DFT results

[r²SCAN+rVV10] tetragonal ThGeOS2 (space group P4/nmm, #129): net magnetic moment = 0.00 μB per formula unit
[r²SCANh] tetragonal Sn8NiSr7O24 (space group P4mm, #99): total magnetization per formula unit = 0.00 μ_B
[DFT (r2SCAN)] Ag2In (space group C2/c): magnetic moment per formula unit = 0.00 μB
[r²SCAN+rVV10] rhombohedral Nb6PbCs2Cl18 (space group R-3, #148): total magnetic moment = 0.00 μB/formula unit
[DFT (PBEsol)] InAsCrO6 (space group P312) (remark: another spin order may be lower): net magnetic moment = 2.00 μB per formula unit
[PBE+U] orthorhombic Cu5Ni5Eu2 (space group Pmmm, #47) (remark: another spin order may be lower): total spin moment per formula unit = 13.69 μB
[DFT (PBEsol)] Fe2B (space group C2/m) (remark: another spin order may be lower): net magnetic moment = 3.42 μB per formula unit
[DFT (r2SCAN)] hexagonal Sn4Rh6Ac (space group P-6m2, #187): total magnetic moment = 0.00 μB/formula unit
[DFT (PBE)] tetragonal Cd2Cu3Co3N2 (space group P-4m2, #115) (remark: another spin order may be lower): total magnetic moment = 2.23 μB per formula unit
[DFT (r2SCAN)] hexagonal SnIrMg2 (space group P63/mmc, #194): net magnetic moment = 0.00 μB per formula unit
[DFT (PBE)] rhombohedral bismuth telluride (Bi2Te3) (space group R-3m, #166): total spin moment per formula unit = 0.00 μB
[DFT (r2SCAN)] monoclinic In6Mg5 (space group C2/m, #12): net magnetic moment = 0.00 μB per formula unit
[r²SCAN+rVV10] InGa3AsP3 (space group Amm2): total spin moment per formula unit = 0.00 μB
[DFT (r2SCAN)] Pt2Au4Zn (space group I4/mmm): total magnetization per formula unit = 0.00 μ_B
[DFT (r2SCAN)] tetragonal Ir3FeLa2P4 (space group P-4m2, #115): magnetic moment = 0.00 μB per formula unit
[DFT (r2SCAN)] hexagonal KAs4O6N3 (space group P6/mmm, #191): total spin moment = 0.00 μB per formula unit
[r²SCAN+D4] ε-silver vanadium oxide: net magnetic moment = 0.00 μB per formula unit
[optB86b-vdW] HfMn6Sn4Ge2 (space group P6/mmm) (remark: another spin order may be lower): total magnetic moment per formula unit = 12.29 μB
[hybrid DFT (HSE06)] monoclinic Al3GaO6 (space group Cm, #8): total spin moment per formula unit = 0.00 μB
[DFT (r2SCAN)] ScInN2 (space group P3): total magnetic moment = 0.00 μB per formula unit
[HSEsol] tetragonal GaNiCo2 (space group P4/mmm, #123) (remark: other calculations of this phase find no net moment): net moment per formula unit = 4.09 μB
[LAK] hexagonal Sn2GaFe3 (space group P6/mmm, #191): total magnetic moment = 0.00 μB/formula unit
[DFT (r2SCAN)] monoclinic RuBaTl2F8 (space group P2/m, #10): net moment = 0.00 μB/formula unit
[DFT (r2SCAN)] rhombohedral PdNi8Ca3 (space group R-3m, #166): magnetic moment per formula unit = 3.18 μB